First-principles data

Compound, Space group, Theory, Result
CuGaI3Cl, P1, r2SCAN+rVV10, electron m* at 2° relative to [1−10] 0.57 mₑ; electron m* at 4° relative to [110] 1.3 mₑ; electron effective mass along a direction 3° from the reciprocal axis c* 1.7 mₑ
CuAgB2S4, I-4, r2SCAN+D4, average volume per atom 15 Å3/atom